First-principles data

Compound & Space group & Method & Result \\
\hline
Cd3SeS2 & Cc & DFT-r2SCAN & lattice contribution to the thermal conductivity along a at 300 K (Boltzmann transport, r2SCAN functional) 7.56 W m-1 K-1; b-axis lattice thermal conductivity at 300 K from the Boltzmann transport equation with r2SCAN 6.61 W m-1 K-1; c-axis κ$_{lat}$ at 300 K from first-principles Boltzmann transport (r²SCAN) 7.42 W m-1 K-1; MFP below which phonons contribute 50% of κ$_{lat}$ at 300 K (r²SCAN, BTE) 204.3 nm; direction-averaged phonon thermal conductivity of the isotopically pure crystal at 300 K from the Boltzmann transport equation with r2SCAN 7.27 W m-1 K-1; 4-phonon to total scattering rate ratio for heat-carrying modes (phonon BTE, r2SCAN, 300 K) 29.8 % \\
MoNi$_{6}$Sb & Pmm2, No. 25 & DFT-r2SCAN & colour parameter L* 84; a* value 0.00; yellowness (b*) 1; chroma C* 1 \\